Computed values

Calculations on CaGa₂Y₃ in Pmc2₁, No. 26 with r2SCAN yield a density of states at the Fermi level of 0.47 per eV per atom. With DD-RSH-CAM, we obtain for the point defect Feᵢ in cubic dysprosium sesquioxide (remark: 4f levels left out) a trap level Et − Ev (0/-1) of 6.39 eV and a trap depth Ec − Et (0/-1) of 0.52 eV. With HSE06, we obtain for Ca₂F₈Ru in C2/m, No. 12 a high-frequency dielectric constant of 2.36, a refractive index of 1.54, a birefringence δ of 0.055, a below-gap reflectance of 0.045 and a clamped-ion polarisability of 11.0 Å³ per formula unit. With r²SCAN with HSE06 band edges, we obtain for Sr vacancy in SrZr(PO4)2 in P-1 (in the growth that favours it most) a formation energy at the VBM for charge state +4 of 4.62 eV, a formation energy at the VBM for charge state +2 of 4.32 eV, a formation energy at the VBM for charge state 0 of 5.09 eV, a formation energy at the VBM for charge state -1 of 5.59 eV and a formation energy at the VBM for charge state -2 of 7.78 eV. Calculations on Sc₄Y₅ in I4/mmm, No. 139 with r2SCAN yield a mean atoms-in-molecules (AIM) charge on Sc of 0.10 e. Calculations on C₁₄H₁₈Cu₂N₂O₁₄ in P1̄, No. 2 with r²SCAN+rVV10 yield a hole effective mass at 18° from [11̄0] of 16 mₑ. With r2SCAN, we obtain for CPbTa₂ in P6₃/mmc, No. 194 a formation energy per atom of -0.2 eV per atom. Calculations on BrCdCl₂Rb in P4/mmm, No. 123 with HSE06 yield a B0 of 31 GPa. Experimentally, unstrained GeO2 (rutile, P42/mnm) has a highest zone-centre phonon of 870 cm⁻¹ (B2g Raman). Calculations on α-PbO2-type germanium(IV) oxide (biaxial ε∥ = +0.75%, (001) plane) with r2SCAN (remark: without LO-TO splitting) yield a highest optical phonon frequency at Γ of 806 cm⁻¹. Calculations on Ge₂Mn₃SiZr₃ in P6̄2m, No. 189 with r²SCAN + SOC yield a magnetocrystalline anisotropy K of -0.36 MJ/m³, a magnetocrystalline energy of -0.11 meV per magnetic atom and a μ₀M_spin of 0.63 T. Calculations on the (011̄2) facet of Al₂C₃N₆ in R3̄c, No. 167 with r²SCAN+rVV10 yield a surface IP of 6.8 eV. Calculations on R-3m Bi3Se4(0001) on Fm-3m Pd(111) with r²SCAN+rVV10 yield a work per unit area to separate the interface into two free surfaces of 2.02 J/m², a closest atomic contact across the interface of 2.47 angstrom and a contact potential difference Φ(Bi₃Se₄) − Φ(Pd) of -0.889 eV. With r2SCAN, we obtain for the Ta_Zr–Cl_O pair in monoclinic zirconium(IV) oxide in P2₁/c, No. 14 a pair binding energy (isolated defects minus complex) for (Cl_O–Ta_Zr)•• formed from Cl_O• + Ta_Zr• of -0.27 eV, a pair binding energy (isolated defects minus complex) for (Cl_O–Ta_Zr)• formed from Cl_O• + Ta_Zr× of 0.20 eV and a pair binding energy (isolated defects minus complex) for (Cl_O–Ta_Zr)× formed from Cl_O× + Ta_Zr× of 0.47 eV. Calculations on the point defect Hᵢ in diamond (carbon) with r²SCAN with HSE06 band edges yield a number of unpaired electrons in the +1 charge state of 0.00, a number of unpaired electrons in the 0 charge state of 1 and a number of unpaired electrons in the -1 charge state of 0.00. Measurements on AuZn (Pm-3m) find a resistivity of 7.9 μΩ cm (298 K). With PBEsol, we obtain for AuZn in R3̄m, No. 166 (superlattice, 2/2 stacking) a ρph(300 K) in the ab plane of 7.293 μΩ cm, a c-axis resistivity due to electron-phonon scattering at 300 K of 9.465 μΩ cm, an electron-phonon coupling strength λ of 0.437 and an electronic mean free path at T = 300 K of 12.46 nm. With r²SCAN+rVV10, we obtain for CoNbTe₅ in Cmcm, No. 63 a formation energy per atom of -0.3 eV per atom. With r2SCAN, we obtain for Ge₂Ni₃Y₂ in C2/m, No. 12 a real permittivity ε′ at 633 nm of 1.4 and an imaginary part of the dielectric function at 633 nm of 17. Calculations on amorphous Zr67W33 with r2SCAN (remark: a learned potential made the glass; some cells are partly ordered) yield a cv (harmonic, 100 K) of 0.150 J/(g K), a cv (harmonic, 150 K) of 0.177 J/(g K), a cv (harmonic, 200 K) of 0.188 J/(g K), a cv (harmonic, 250 K) of 0.194 J/(g K), a cv (harmonic, 300 K) of 0.197 J/(g K) and a cv (harmonic, 400 K) of 0.200 J/(g K). With r²SCAN+rVV10 with HSE06 band edges, we obtain for a CaI₂/Sb₂Te₃ van der Waals heterostructure (remark: this method failed a lab check: barrier for holes) a valence-band offset (Sb₂Te₃ minus CaI₂) of 1.94 eV. With HSE06, we obtain for the v_W–Ta_W pair in 2H-tungsten(IV) selenide (remark: Ta_W–v_W(-3) may not be converged) a pair binding energy (isolated defects minus complex) for Fermi level at the conduction band minimum of -0.49 eV. With r²SCAN+D3(BJ), we obtain for AlC₂O₆Rb in R3̄, No. 148 a formation energy per atom of -2.1 eV per atom. With r²SCAN+rVV10, we obtain for ScPt₃(111) deposited on rhombohedral MoS₂(0001) a closest atomic contact across the interface of 2.42 angstrom and an interface dipole (ID) of 0.13 eV. With r2SCAN, we obtain for AgInNi in Cmcm, No. 63 a cell volume per atom of 16 Å^3/atom. With r2SCAN, we obtain for Ga₂Pd₈Sb in C2/m, No. 12 a bulk resistivity times mean free path along the axis where the product is largest of 15.6 ×10⁻¹⁶ Ω m².